{"formula": "URu2Si2", "source": "measured", "Sommerfeld coefficient [mJ/(mol K²)]": 60}